We ran PBEsol on ZrWO₄ (zirconium tungsten oxide) (space group Pc) and found that its cell volume V (12 atoms) is 130.7 Å³.
We ran r²SCAN0 on SrGaTlS₄ (strontium gallium thallium sulfide) (space group P4/nbm) and found that its unit-cell volume (Z = 2) is 347.8 Å³ and its volume per atom is 24.84 Å³.
We ran HSE06 on La2ZnSi (space group P4/mmm) and found that its volume of the unit cell is 103.5 Å³ and its number of atoms in the cell is 4.
When Zn3SeTe2 (space group P3m1) is calculated with Stillinger-Weber (force field), the unit cell volume is 158.9 Å³ and the number of atoms in the cell is 6.